DFT results

compound  symmetry  case  theory  result
TlSc3(BO3)4  R32  at 600 K  r²SCAN  frequency at 50% cumulative lattice thermal conductivity for 100 nm grains 116 1/cm; frequency at 90% cumulative lattice thermal conductivity for 100 nm grains 348 1/cm
TaON  I41md  at 300 K  r²SCAN  frequency at 50% cumulative lattice thermal conductivity for 100 nm grains 115 1/cm; frequency at 90% cumulative lattice thermal conductivity for 100 nm grains 261 1/cm
α-PbO2-type titanium dioxide  -  temperature: 600 K  r²SCAN  frequency at 50% cumulative lattice thermal conductivity for 100 nm grains 127 1/cm; frequency at 90% cumulative lattice thermal conductivity for 100 nm grains 380 1/cm
ordered GaTe0.25Se0.75  P63mc, #186  temperature: 600 K  r2SCAN+rVV10  frequency at 50% cumulative lattice thermal conductivity for 100 nm grains 55 1/cm; frequency at 90% cumulative lattice thermal conductivity for 100 nm grains 98 1/cm
Ca2GeBr6  P-31m, #162  temperature: 300 K  r2SCAN+rVV10  frequency at 50% cumulative lattice thermal conductivity for 100 nm grains 38 1/cm; frequency at 90% cumulative lattice thermal conductivity for 100 nm grains 88 1/cm
orthorhombic germanium disulfide  Fdd2, #43  temperature: 600 K  r2SCAN+rVV10  frequency at 50% cumulative lattice thermal conductivity for 100 nm grains 36 1/cm; frequency at 90% cumulative lattice thermal conductivity for 100 nm grains 203 1/cm
niobium oxyphosphate  P4/n, #85  temperature: 600 K  r²SCAN  frequency at 50% cumulative lattice thermal conductivity for 100 nm grains 124 1/cm; frequency at 90% cumulative lattice thermal conductivity for 100 nm grains 823 1/cm
InGeSbO6  P42nm, #102  temperature: 300 K  r²SCAN  frequency at 50% cumulative lattice thermal conductivity for 100 nm grains 116 1/cm; frequency at 90% cumulative lattice thermal conductivity for 100 nm grains 251 1/cm
LiMgAlH6  P321  at 300 K  r²SCAN  frequency at 50% cumulative lattice thermal conductivity for 100 nm grains 105 1/cm; frequency at 90% cumulative lattice thermal conductivity for 100 nm grains 203 1/cm
Y2GeO4(CO3)  P-1  at 300 K  r²SCAN  frequency at 50% cumulative lattice thermal conductivity for 100 nm grains 76 1/cm; frequency at 90% cumulative lattice thermal conductivity for 100 nm grains 228 1/cm
zinc iodate  P21, #4  temperature: 600 K  r²SCAN  frequency at 50% cumulative lattice thermal conductivity for 100 nm grains 41 1/cm; frequency at 90% cumulative lattice thermal conductivity for 100 nm grains 143 1/cm
Cu2HgSnSeS3  Cm, #8  temperature: 300 K  r²SCAN  frequency at 50% cumulative lattice thermal conductivity for 100 nm grains 35 1/cm; frequency at 90% cumulative lattice thermal conductivity for 100 nm grains 95 1/cm
KVP2S7  C2, #5  temperature: 300 K  r²SCAN  frequency at 50% cumulative lattice thermal conductivity for 100 nm grains 63 1/cm; frequency at 90% cumulative lattice thermal conductivity for 100 nm grains 264 1/cm
NaBa4Ru3O12  P63mc, #186  temperature: 600 K  r²SCAN  frequency at 50% cumulative lattice thermal conductivity for 100 nm grains 51 1/cm; frequency at 90% cumulative lattice thermal conductivity for 100 nm grains 177 1/cm
Ga3SiCN3  Pm  at 600 K  r²SCAN  frequency at 50% cumulative lattice thermal conductivity for 100 nm grains 145 1/cm; frequency at 90% cumulative lattice thermal conductivity for 100 nm grains 305 1/cm
YCuS2  P212121, #19  temperature: 300 K  r²SCAN  frequency at 50% cumulative lattice thermal conductivity for 100 nm grains 47 1/cm; frequency at 90% cumulative lattice thermal conductivity for 100 nm grains 146 1/cm
K4SnTe2Se2  Pnma, #62  temperature: 300 K  r2SCAN+rVV10  frequency at 50% cumulative lattice thermal conductivity for 100 nm grains 22 1/cm; frequency at 90% cumulative lattice thermal conductivity for 100 nm grains 78 1/cm
Sr2InRuO6  P21/c, #14  temperature: 300 K  r²SCAN  frequency at 50% cumulative lattice thermal conductivity for 100 nm grains 77 1/cm; frequency at 90% cumulative lattice thermal conductivity for 100 nm grains 240 1/cm
LaMn2O5  Pbam  at 600 K  r2SCAN+U  frequency at 50% cumulative lattice thermal conductivity for 100 nm grains 76 1/cm; frequency at 90% cumulative lattice thermal conductivity for 100 nm grains 260 1/cm
La(CN2)F  Cmcm, #63  temperature: 300 K  r²SCAN  frequency at 50% cumulative lattice thermal conductivity for 100 nm grains 78 1/cm; frequency at 90% cumulative lattice thermal conductivity for 100 nm grains 247 1/cm
zinc disulfate  P-1, #2  temperature: 300 K  r²SCAN  frequency at 50% cumulative lattice thermal conductivity for 100 nm grains 54 1/cm
FeIn2TeSe3  P1, #1  temperature: 600 K  r2SCAN+rVV10  frequency at 50% cumulative lattice thermal conductivity for 100 nm grains 33 1/cm; frequency at 90% cumulative lattice thermal conductivity for 100 nm grains 62 1/cm
SrCa2WO6  R3  at 300 K  r²SCAN  frequency at 50% cumulative lattice thermal conductivity for 100 nm grains 63 1/cm; frequency at 90% cumulative lattice thermal conductivity for 100 nm grains 158 1/cm
ZnMnAlS4  Imma, #74  temperature: 300 K  r²SCAN  frequency at 50% cumulative lattice thermal conductivity for 100 nm grains 75 1/cm; frequency at 90% cumulative lattice thermal conductivity for 100 nm grains 194 1/cm